Task: estimate the DFT-r2SCAN result for Cs3Cu2I2NbTe4 in I-42m.
Answer: unit-cell volume (Z = 2) 1163 Å³

Q: What does r2SCAN+rVV10 give for Ti5Te6Se2 in C2/m?
A: The unit-cell volume is 646.6 Å³, the number of formula units Z is 2 and the volume per atom is 24.87 Å³.

Q: What does SevenNet-l3i5 (machine-learned potential) give for BiCl6CuK2 in Fm-3m?
A: The unit-cell volume (40 atoms) is 1145 Å³.

Q: What does DFT-PBE give for Li2S4SnZn in I-42m?
A: The unit-cell volume is 346.4 Å³, the number of formula units Z is 2 and the volume per atom is 21.65 Å³.

Q: What does r2SCAN+rVV10 give for niobium(IV) sulfide in R3m?
A: The unit-cell volume (hexagonal axes) is 529.5 Å³, the number of formula units Z is 9 and the volume per atom is 19.61 Å³.

Task: estimate the DFT-r2SCAN result for NiPd5Pt2 in P4/mmm.
Answer: unit-cell volume 116.3 Å³ and number of formula units Z 1

Q: What does r2SCAN+SOC give for Hg2In3Na3Te8 in P-4?
A: The unit-cell volume is 600.9 Å³ and the number of atoms in the cell is 16.

Task: estimate the DFT-PBE result for HfO8Si2Sn in I-4m2.
Answer: unit-cell volume (Z = 2) 264.4 Å³

Task: estimate the DFT-PBE result for lithium aluminum ditelluride in R-3m.
Answer: unit-cell volume (hexagonal axes) 296.4 Å³, number of atoms in the cell 12 and volume per atom 24.70 Å³

Q: What does DFT-r2SCAN give for HfIn5Pd in P4/mmm?
A: The unit-cell volume (Z = 1) is 154.6 Å³ and the volume per atom is 22.09 Å³.

Task: estimate the DFT-r2SCAN result for BBaKO3 in C2/m.
Answer: unit-cell volume (Z = 4) 370.3 Å³ and volume per atom 15.43 Å³

Task: estimate the EAM (force field) result for L10 PtPd in P4/mmm.
Answer: unit-cell volume 29.49 Å³ and number of formula units Z 1

Q: What does DFT-r2SCAN give for B6GeLi in Cmce?
A: The unit-cell volume is 578.6 Å³ and the number of atoms in the cell is 64.

Q: What does DFT-PBEsol give for Nb2GaC MAX phase in P63/mmc?
A: The unit-cell volume is 113.2 Å³ and the number of atoms in the cell is 8.

Task: estimate the DFT-r2SCAN result for KAgO2 in Pmmm.
Answer: unit-cell volume 62.67 Å³, number of formula units Z 1 and volume per atom 15.67 Å³

Q: What does DFT-PBEsol give for Heusler MnNi2Sb in Fm-3m?
A: The unit-cell volume (16 atoms) is 212.8 Å³.